## Cu5S4 (I-42m, no. 121)
r²SCAN results
E_above_hull: 5 meV/atom
cohesive energy: 3.75 eV per atom
total DOS at the Fermi energy: 0.65 per eV per atom
bare linear specific-heat coefficient γb: 13.86 mJ/(mol K²)
ρ_calc: 5.03 g/cm3

## AsBaMgPSr (Cmc21, no. 36)
r2SCAN+rVV10 results
heat capacity Cv at 50 K: 42.0 J/(mol K)
heat capacity Cv at 100 K: 82.5 J/(mol K)
heat capacity Cv at 200 K: 110.5 J/(mol K)
heat capacity Cv at 298 K: 118.0 J/(mol K)
heat capacity Cv at 600 K: 123.0 J/(mol K)
heat capacity Cv at 1000 K: 124.0 J/(mol K)

## Co2InAg3Al4 (Amm2)
PBEsol+DMFT results
coefficient of the T-linear term in the electronic heat capacity: 17.40 mJ/(mol K²)

## Ge2NiY (Cmcm, no. 63)
r²SCAN results
heat capacity Cv at 50 K: 28.4 J/(mol K)
heat capacity Cv at 100 K: 64.0 J/(mol K)
heat capacity Cv at 200 K: 87.6 J/(mol K)
heat capacity Cv at 298 K: 94.0 J/(mol K)
heat capacity Cv at 600 K: 98.4 J/(mol K)
heat capacity Cv at 1000 K: 99.2 J/(mol K)

## AuBiOS (C2/m, no. 12)
r²SCAN results
E_above_hull: 29 meV/atom
cohesive energy: 3.56 eV per atom
total DOS at the Fermi energy: 0.008 per eV per atom
bare linear specific-heat coefficient γb: 0.08 mJ/(mol K²)
ρ_calc: 10.07 g/cm3
spin-orbit-corrected formation energy per atom: -0.574 eV per atom

## GeMn3Sc2 (P63/mmc, no. 194)
PBEsol+DMFT results
coefficient of the T-linear term in the electronic heat capacity: 15.336 mJ/(mol K²)

## Th3P4-type Gd3S4
r²SCAN results
E_above_hull: 55 meV/atom
cohesive energy: 5.69 eV per atom
total DOS at the Fermi energy: 0.84 per eV per atom
bare linear specific-heat coefficient γb: 13.79 mJ/(mol K²)
ρ_calc: 6.72 g/cm3

## Ba2GaPt (R3m, no. 160)
r2SCAN+rVV10 results
E_above_hull: 28 meV/atom
cohesive energy: 4.08 eV per atom
total DOS at the Fermi energy: 0.80 per eV per atom
bare linear specific-heat coefficient γb: 7.52 mJ/(mol K²)
ρ_calc: 6.00 g/cm3
spin-orbit-corrected formation energy per atom: -0.663 eV per atom

## LaSiO3F (P-62c)
r²SCAN results
phonon contribution to the entropy (T = 50 K): 8.4 J/(mol K)
phonon contribution to the entropy (T = 100 K): 30.6 J/(mol K)
phonon contribution to the entropy (T = 200 K): 77.4 J/(mol K)
phonon contribution to the entropy (T = 298 K): 116.4 J/(mol K)
phonon contribution to the entropy (T = 600 K): 202.2 J/(mol K)
phonon contribution to the entropy (T = 1000 K): 273.6 J/(mol K)

## a-Co68Nb18Sc14
r²SCAN results
remark: a learned potential made the glass
S_vib at T = 300 K: 3.84 k_B per atom
ZPE: 33.3 meV/atom

## PbSnSeTe (R3m)
PBEsol results
lowest optical-branch frequency at the BZ center (negative for an imaginary mode): 41.71 cm^-1
mean coefficient of linear thermal expansion at T = 300 K: 19.05 ppm/K
average Grüneisen parameter at 300 K: 2.074
heat capacity at 300 K under constant pressure: 101.88 J/(mol K)
entropy S at T = 298.15 K: 201.88 J/(mol K)

## C4Cd3O12Rb (R32, no. 155)
r²SCAN results
E_above_hull: 65 meV/atom
cohesive energy: 4.89 eV per atom
total DOS at the Fermi energy: 0.30 per eV per atom
bare linear specific-heat coefficient γb: 14.2 mJ/(mol K²)
ρ_calc: 4.22 g/cm3

## AsNiO6Pt2 (C2/c, no. 15)
r2SCAN+U results
E_above_hull: 143 meV/atom
total DOS at the Fermi energy: 0.11 per eV per atom
bare linear specific-heat coefficient γb: 2.7 mJ/(mol K²)
ρ_calc: 9.01 g/cm3
spin-orbit-corrected formation energy per atom: -0.934 eV per atom

## Pd3SiSr4 (Pmm2, no. 25)
r²SCAN results
E_above_hull: 56 meV/atom
cohesive energy: 3.60 eV per atom
total DOS at the Fermi energy: 0.45 per eV per atom
bare linear specific-heat coefficient γb: 8.40 mJ/(mol K²)
ρ_calc: 5.12 g/cm3

## O3RuSr (P63mc, no. 186), 20 GPa
PBEsol+DMFT results
coefficient of the T-linear term in the electronic heat capacity: 18.985 mJ/(mol K²)
experimental value: O3RuSr (Pnma) at ambient pressure: Sommerfeld coefficient = 33 mJ/(mol K²)

## Ca2O7V2 (C2/m, no. 12)
PBEsol results
average high-frequency dielectric constant: 3.779
mean coefficient of linear thermal expansion at T = 300 K: 3.354 ppm/K
average Grüneisen parameter at 300 K: 0.355
heat capacity at 300 K under constant pressure: 206.4 J/(mol K)
entropy S at T = 298.15 K: 227.4 J/(mol K)
long-wavelength index of refraction (isotropic average): 1.944
experimental value: Ca2O7V2 (P-1): heat capacity = 213.9 J/(mol K) (298 K), standard entropy = 52.7 cal/(mol K) (298 K)

## Cu4F8Rb (C2/m, no. 12)
r²SCAN results
E_above_hull: 86 meV/atom
cohesive energy: 3.68 eV per atom
total DOS at the Fermi energy: 0.97 per eV per atom
bare linear specific-heat coefficient γb: 29.8 mJ/(mol K²)
ρ_calc: 3.59 g/cm3

## Ba6PSe4 (Cmcm)
r2SCAN+rVV10 results
E_above_hull: 50 meV/atom
cohesive energy: 4.50 eV per atom
total DOS at the Fermi energy: 0.21 per eV per atom
bare linear specific-heat coefficient γb: 5.5 mJ/(mol K²)
ρ_calc: 4.74 g/cm3

## CrNiP2Sr (F222, no. 22)
PBEsol+DMFT results
coefficient of the T-linear term in the electronic heat capacity: 11.450 mJ/(mol K²)

## Gd2Re3B6 (C2/c)
r²SCAN results
E_above_hull: 0.0 meV/atom
cohesive energy: 6.72 eV per atom
total DOS at the Fermi energy: 0.36 per eV per atom
bare linear specific-heat coefficient γb: 9.5 mJ/(mol K²)
ρ_calc: 11.73 g/cm3
spin-orbit-corrected formation energy per atom: -0.539 eV per atom

## MgZr5Zn3 (P63/mcm)
r²SCAN results
E_above_hull: 25 meV/atom
cohesive energy: 4.04 eV per atom
total DOS at the Fermi energy: 0.44 per eV per atom
bare linear specific-heat coefficient γb: 9.27 mJ/(mol K²)
ρ_calc: 6.32 g/cm3

## Ca2O16Zr7 (R-3, no. 148)
r²SCAN results
heat capacity Cv at 50 K: 52 J/(mol K)
heat capacity Cv at 100 K: 185 J/(mol K)
heat capacity Cv at 200 K: 380 J/(mol K)
heat capacity Cv at 298 K: 480 J/(mol K)
heat capacity Cv at 600 K: 580 J/(mol K)
heat capacity Cv at 1000 K: 608 J/(mol K)

## Br9Cu2K3Mn (P-3m1, no. 164)
r2SCAN+U+rVV10 results
E_above_hull: 45 meV/atom
total DOS at the Fermi energy: 0.18 per eV per atom
bare linear specific-heat coefficient γb: 6.5 mJ/(mol K²)
ρ_calc: 4.15 g/cm3

## O6SeSrV (P-31c, no. 163)
r²SCAN results
heat capacity Cv at 50 K: 26.1 J/(mol K)
heat capacity Cv at 100 K: 64.8 J/(mol K)
heat capacity Cv at 200 K: 126.9 J/(mol K)
heat capacity Cv at 298 K: 164.7 J/(mol K)
heat capacity Cv at 600 K: 206.1 J/(mol K)
heat capacity Cv at 1000 K: 216.9 J/(mol K)

## Sr2CaS3 (Immm)
r2SCAN+rVV10 results
phonon contribution to the entropy (T = 50 K): 14.4 J/(mol K)
phonon contribution to the entropy (T = 100 K): 57.6 J/(mol K)
phonon contribution to the entropy (T = 200 K): 136.2 J/(mol K)
phonon contribution to the entropy (T = 298 K): 190.2 J/(mol K)
phonon contribution to the entropy (T = 600 K): 291.0 J/(mol K)
phonon contribution to the entropy (T = 1000 K): 367.2 J/(mol K)

## KNdO2 (P63/mmc, no. 194)
a learned potential, harmonic, at constant volume, on a structure that the potential relaxed and DFT didn't results
constant-volume heat capacity CV at 298 K (MLIP, harmonic approximation): 88.4 J/(mol K)

## AgPdSb4 (P21/c, no. 14)
r²SCAN results
E_above_hull: 84 meV/atom
cohesive energy: 2.95 eV per atom
total DOS at the Fermi energy: 0.49 per eV per atom
bare linear specific-heat coefficient γb: 7.02 mJ/(mol K²)
ρ_calc: 7.93 g/cm3
spin-orbit-corrected formation energy per atom: -0.088 eV per atom

## Cu12Sb3AsS16 (Amm2)
r²SCAN results
E_above_hull: 19 meV/atom
cohesive energy: 3.57 eV per atom
total DOS at the Fermi energy: 0.09 per eV per atom
bare linear specific-heat coefficient γb: 7.0 mJ/(mol K²)
ρ_calc: 4.67 g/cm3
spin-orbit-corrected formation energy per atom: -0.300 eV per atom

## P2SeY3 (Immm, no. 71)
r²SCAN results
E_above_hull: 0.0 meV/atom
cohesive energy: 5.62 eV per atom
total DOS at the Fermi energy: 0.25 per eV per atom
bare linear specific-heat coefficient γb: 3.54 mJ/(mol K²)
ρ_calc: 4.86 g/cm3

## Fe2HNaO8P2 (P-1, no. 2)
r2SCAN+U results
phonon contribution to the entropy (T = 50 K): 27 J/(mol K)
phonon contribution to the entropy (T = 100 K): 80 J/(mol K)
phonon contribution to the entropy (T = 200 K): 181 J/(mol K)
phonon contribution to the entropy (T = 298 K): 262 J/(mol K)
phonon contribution to the entropy (T = 600 K): 447 J/(mol K)
phonon contribution to the entropy (T = 1000 K): 605 J/(mol K)

## CaNi2Sb2 (I4/mmm)
PBEsol+DMFT results
coefficient of the T-linear term in the electronic heat capacity: 6.400 mJ/(mol K²)

## Sr3Ag3In8 (Immm)
r²SCAN results
E_above_hull: 12 meV/atom
cohesive energy: 2.79 eV per atom
total DOS at the Fermi energy: 0.28 per eV per atom
bare linear specific-heat coefficient γb: 9.2 mJ/(mol K²)
ρ_calc: 6.91 g/cm3